r2SCAN+U+rVV10 predicts that CoSb2F12 (cobalt(II) hexafluoroantimonate) (space group P-1) has a shear modulus of 19.1 GPa, a Young's modulus of 46.8 GPa, a Poisson ratio of 0.23, a density of 4.59 g/cm³, a hydrostatic bulk modulus of 27.8 GPa and a universal anisotropy index of 0.46. DFT-r2SCAN gives Hf2AlSi3 (space group Amm2) a field gradient Vzz (Al) of -1.61 ×10²¹ V/m², a field gradient's asymmetry (Al) of 0.02, a quadrupole coupling size (Al) of 5.70 MHz and a highest NQR line (Al) of 1.71 MHz. DFT-r2SCAN gives NiAs-type IrSn a shear modulus of 63 GPa and a Young's modulus of 169 GPa. r2SCAN+rVV10 gives Ac4RhPtBr2 (space group P2/m) a unscreened plasma energy of free electrons of 2.71 eV, a least unscreened plasma energy over polarisations of 0.96 eV, a lowest plasmon of 11.72 eV, a sunlight absorbed by an opaque piece of 56 %, a daylight through a 10 nm film of 52 % and a width of hyperbolic range of 0.00 eV.